[PET-MAD-S 1.6 (machine-learned potential)] tetragonal Ge1 Sn3 (space group P-4m2, no. 115): volume of the conventional unit cell = 129.1 Å³, number of formula units Z = 1
[SCAN] trigonal ordered Hg0.125Cd0.875S0.75Se0.25 (space group P3m1, no. 156): volume of the conventional unit cell = 416.3 Å³, number of atoms in the cell = 16
[DFT-r2SCAN] hexagonal Ba1 Pt1 Sb1 (space group P6_3/mmc, no. 194): volume of the conventional unit cell = 179.3 Å³, number of formula units Z = 2
[DFT-PBEsol] tetragonal Cu3 Ni1 Ti12 (space group I4/mmm, no. 139): volume of the conventional unit cell (32 atoms) = 483.5 Å³, volume per atom = 15.11 Å³
[DFT-r2SCAN] rhombohedral Al1 La1 Ni1 Pt1 (space group R3m, no. 160): volume of the conventional unit cell (hexagonal axes) = 238.2 Å³, number of atoms in the cell = 12
[DFT-r2SCAN] alpha-trizinc diphosphate: volume of the conventional unit cell = 668.7 Å³, number of formula units Z = 4, volume per atom = 12.86 Å³
[SevenNet-l3i5 (machine-learned potential)] cubic Co1 Ge1 Mn1 Ni1 (space group F-43m, no. 216): volume of the conventional unit cell (Z = 4) = 190.8 Å³
[DFT-r2SCAN] cubic Cu1 La1 Ru1 Y1 (space group F-43m, no. 216): volume of the conventional unit cell = 345.3 Å³, number of formula units Z = 4
[DFT-PBEsol] hexagonal Cu1 Sn1 U1 (space group P6_3/mmc, no. 194): volume of the conventional unit cell (6 atoms) = 114.5 Å³
[DFT-r2SCAN] monoclinic KYbW2O8 (potassium ytterbium double tungstate) (space group C2/c, no. 15): volume of the conventional unit cell (Z = 4) = 619.2 Å³
[r2SCAN+rVV10] trigonal Be2 Mg1 Se1 Te2 (space group P3m1, no. 156): volume of the conventional unit cell = 283.7 Å³, number of formula units Z = 2, volume per atom = 23.64 Å³
[r2SCAN+rVV10] monoclinic C13H13N3O2 (space group P2_1, no. 4): volume of the conventional unit cell = 595.2 Å³, number of atoms in the cell = 62
[DFT-PBEsol] trigonal Hf1 O1 S1 Ti1 (space group P-3m1, no. 164): volume of the conventional unit cell = 103.3 Å³, number of formula units Z = 2
[rev-vdW-DF2] h-BN (space group P63/mmc): volume of the conventional unit cell = 35.72 Å³, number of formula units Z = 2, volume per atom = 8.930 Å³
[r2SCAN+rVV10] monoclinic Pt1 Sb4 Zr2 (space group P2_1/m, no. 11): volume of the conventional unit cell = 1280 Å³, number of formula units Z = 8
[DFT-r2SCAN] hexagonal Mg3 Pt2 Sr1 (space group P6/mmm, no. 191): volume of the conventional unit cell = 128.5 Å³, number of atoms in the cell = 6